Calculated properties

crystal & space group & functional & cell volume V [Å³] & number of formula units Z \\
\hline
Hf6Ra2N9 & P-31m & r2SCAN & 256.9 & 1 \\